First-principles data

Task: estimate the r2SCAN+U result for triclinic nickel dichromate [No. 2] (temperature: 300).
Answer: thermal-conductivity-weighted median phonon mean free path Λ_50 at 300 K (Boltzmann transport, r2SCAN with Hubbard U) 9.4 nm

Q: What does r²SCAN give for tetragonal Ir3ZnGa2 [No. 123]?
A: The Bader volume averaged over Ir sites is 17.8 Å^3, the Bader volume averaged over Zn sites is 9.6 Å^3 and the Bader volume averaged over Ga sites is 9.5 Å^3.

Task: estimate the HSEsol result for monoclinic Rb2SnCd2Te4 [No. 12].
Answer: computed lowest direct band-gap energy E_dir 1.708 eV

Task: estimate the r²SCAN result for tetragonal Na2Zn2AsP [No. 115].
Answer: B_0 52 GPa